zirconium(IV) nitride (space group P2/m) by DFT-r2SCAN => unit cell volume (14 atoms) 216.0 Å³
Mo4MgGeC2 (space group P-6m2) by DFT (LDA) => unit cell volume 106.9 Å³, number of formula units Z 1, volume per atom 13.37 Å³
Mg2Cd2Zn3Te7 (space group R3m) by SevenNet-0+D3(BJ) (machine-learned potential) => unit cell volume (hexagonal axes, Z = 3) 1315 Å³
Rb2Na(CO3)2 (space group R-3m) by DFT-r2SCAN => unit cell volume (hexagonal axes, Z = 3) 483.8 Å³
Y3Ir2AgIn3 (space group P-62m) by DFT-PBEsol => unit cell volume (9 atoms) 189.2 Å³
PtTiSF6 (space group P-1) by r²SCAN+U+rVV10 => unit cell volume 538.2 Å³, number of atoms in the cell 36
In2Ga2AlAs5 (space group I-4m2) by DFT-HSE06 => unit cell volume 500.7 Å³, number of formula units Z 2, volume per atom 25.04 Å³
YHfIr2 (space group P4/mmm) by SOGGA => unit cell volume (Z = 1) 72.16 Å³
CsTi3O6 (space group C2/m) by DFT-r2SCAN => unit cell volume (40 atoms) 589.6 Å³, volume per atom 14.74 Å³
Ca2ZrTiO6 (space group Fm-3m) by rigid-ion Morse (force field) => unit cell volume 505.8 Å³, number of formula units Z 4
CaFe2O4-type BaLa2O4 by DFT-r2SCAN => unit cell volume (Z = 4) 502.0 Å³
ZrPtS4 (space group P2/c) by PET-OMAD-S+D3(BJ) (machine-learned potential) => unit cell volume (12 atoms) 224.0 Å³